{"formula": "CsAuTe", "sg": "P-6m2", "xc": "r2SCAN+rVV10", "volume of the unit cell [Å³]": 107.1, "number of formula units Z": 1}
{"formula": "Ag₅CuSn₂", "sg": "Pm", "xc": "PET-MAD-S 1.6 (machine-learned potential)", "unit cell volume [Å³]": 144.6, "number of atoms in the cell": 8}